{"compound": "Ni4ZnIn", "space_group": "Amm2", "method": "r²SCAN", "unit cell volume (Z = 2) [Å³]": 148.0}
{"compound": "PdIn", "space_group": "Pm-3m", "method": "LDA", "unit cell volume (Z = 1) [Å³]": 33.22, "volume per atom [Å³]": 16.61}
{"compound": "HfTiSi2N4O2", "space_group": "P1", "method": "SevenNet-l3i5+D3(BJ) (machine-learned potential)", "unit cell volume [Å³]": 134.2, "number of formula units Z": 1}
{"compound": "Ti6ZnSn", "space_group": "P-6m2", "method": "r²SCAN", "unit cell volume (8 atoms) [Å³]": 137.2, "volume per atom [Å³]": 17.15}